orthorhombic lanthanum zinc oxide La3ZnO (#74)
functional: linear response in r2SCAN
e-ph coupling parameter λ from the r²SCAN meta-GGA: 0.75

α-Al(100) on orthorhombic Sr3P4(110)
functional: r2SCAN+rVV10
shortest film–substrate distance: 2.45 angstrom
interface dipole potential: 1.30 eV

CaTm2S4 (Pnma), at 300 K
functional: DFT-r2SCAN
a-axis phonon thermal conductivity κph: 3.0 W/mK
κL,b: 5.3 W/mK
κph ∥ c: 2.6 W/mK

hexagonal Pd-Au-In compound Pd6AuIn (#187)
functional: DFT-r2SCAN
computed bandgap energy: 0.00 eV

orthorhombic copper mercury aluminum telluride CuHg2AlTe4 (#31), n-type carriers
functional: HSE06+SOC
Seebeck coefficient (1e+18 cm⁻³ doping, 600 K): -272 μV K⁻¹
Seebeck coefficient (1e+19 cm⁻³ doping, 600 K): -115 μV K⁻¹
Seebeck coefficient (1e+20 cm⁻³ doping, 600 K): -87 μV K⁻¹

triclinic C6H16Cl4N2O4Pd (#2)
functional: r2SCAN+rVV10
mean atoms-in-molecules (AIM) charge on N: -1.13 e
mean atoms-in-molecules (AIM) charge on H: 0.30 e
mean atoms-in-molecules (AIM) charge on Pd: 0.67 e
mean atoms-in-molecules (AIM) charge on C: 0.67 e
mean atoms-in-molecules (AIM) charge on O: -1.24 e
mean atoms-in-molecules (AIM) charge on Cl: -0.57 e

tetragonal tantalum monoarsenide (TaAs) (#109)
functional: DFT-r2SCAN
remark: metallic, and in good metals electrons carry most of the heat
bulk modulus divided by modulus of rigidity: 1.80
longitudinal elastic wave velocity (vl): 5.17 km s⁻¹
sound velocity vT (shear mode): 2.92 km s⁻¹
mean sound velocity vm: 3.25 km s⁻¹
Debye temperature TD: 374 K
amorphous limit of the lattice thermal conductivity: 0.91 W/mK

monoclinic SnCl4·8H2O (#15)
functional: r2SCAN+rVV10 shifted to the HSE06 gap
static index of refraction (electronic only): 1.59
high-frequency dielectric constant: 2.52
n(589 nm): 1.60
birefringence in the long-wavelength limit: 0.029
589 nm birefringence: 0.031
Abbe number Vd: 47

monoclinic barium calcium telluride BaCa5Te6 (#12), K substitutional on Ba (KBa), Δμ at the growth limit of lowest defect ΔHf
functional: r2SCAN+rVV10 with HSE06 band edges
defect formation energy E^f for a mid-gap Fermi level: -0.37 eV

orthorhombic hafnium titanium sulfide HfTi2S (#63)
functional: DFT-r2SCAN
remark: metallic, and in good metals electrons carry most of the heat
bulk modulus divided by modulus of rigidity: 1.71
longitudinal elastic wave velocity (vl): 5.82 km s⁻¹
sound velocity vT (shear mode): 3.34 km s⁻¹
mean sound velocity vm: 3.71 km s⁻¹
Debye temperature TD: 437 K
amorphous limit of the lattice thermal conductivity: 1.1 W/mK

triclinic C11H10CdN2O5 (#2)
functional: r2SCAN+rVV10
hole effective mass mh* at 16° from [001]: 4.7 m_0
hole effective mass at 17° from the normal to the ac plane: 18 m_0

delta-Al3Ni2, +4.5% shear deformation between [1-100] and [11-20]
functional: PBEsol+DMFT
highest long-lived on-site d-electron moment in the paramagnetic (PM) phase: 0.025 μB
largest instantaneous d-shell magnetic moment: 0.937 μB
quasi-particle mass in units of the bare band mass: 1.101